Computed values

compound	symmetry	system	functional	remark	substitution energy E_sub [eV]
ZnSnAs2	P-4m2	Au substituting for Zn, 1 in 8	PBE+D3(BJ)	doubtful: it includes the strain energy of another functional's geometry	1.06
carbon (C)	I41/amd	phosphorus at a substitutional site, -1% (001) epitaxial strain, dopant fraction 1/32	GGA-PBEsol	-	6.51
Ga2InScO6	R3	tin-on-indium substitution, sublattice concentration 1/4	MACE-MPA-0 (machine-learned potential)	-	-0.03
Ag2La	Imma	magnesium-on-silver substitution, sublattice concentration 1/16	PET-MAD-S 1.6 (machine-learned potential)	-	0.18
α-quartz silica	-	gallium-on-silicon substitution, sublattice concentration 1/9	r²SCAN+D3(BJ)	doubtful: it includes the strain energy of another functional's geometry	6.25
SnPb2S3	P21/m	silver-on-lead substitution (site 2 of 2), sublattice concentration 1/8	PET-OMAD-S (machine-learned potential)	-	1.08
ordered Hg0.5Zn0.5Se0.5Te0.5	R3m	gallium-on-zinc substitution, sublattice concentration 1/7	MACE-MPA-0 (machine-learned potential)	-	0.49
α-ThSi2-type LaSi2	I41/amd	In substituting for Si, 1 in 20	PBE+D3(BJ)	doubtful: it includes the strain energy of another functional's geometry	0.69
silver subfluoride (Ag2F)	P-3m1	oxygen-on-fluorine substitution, sublattice concentration 1/9	SevenNet-0 (machine-learned potential)	-	2.10
orthorhombic ZnSb	Pbca	Te substituting for Sb, 1 in 16	r2SCAN meta-GGA	-	0.34
Mo3NbS7Se	P3m1	antimony-on-sulfur substitution (site 6 of 7), sublattice concentration 1/21	PBE+D3(BJ)	-	2.12
Ag5O6I	R-3c	mercury-on-silver substitution (9-fold site), sublattice concentration 1/10	PBE+D4	doubtful: it includes the strain energy of another functional's geometry	-0.28